Simulation summary

Formula & Space group & System & Theory & Result \\
\hline
Ra$_4$Pd & P2/m & - & r2SCAN+rVV10 & imaginary part of the interband dielectric function at 0.5 eV 38; imaginary part of the interband dielectric function at 0.75 eV 25; imaginary part of the interband dielectric function at 1 eV 24; imaginary part of the interband dielectric function at 1.25 eV 22; imaginary part of the interband dielectric function at 1.5 eV 18; imaginary part of the interband dielectric function at 2 eV 12 \\
FeTaO$_4$ & P2/c & calculated at 300 K & r2SCAN+U & 50% quantile of the κ$_L$-weighted phonon frequency distribution 68 cm-1; 90% quantile of the κ$_L$-weighted phonon frequency distribution 253 cm-1 \\